Computed values

* EuY$_3$ (Imm2, no. 44): DFT (r2SCAN) number of interstitial electrons per formula unit 0.07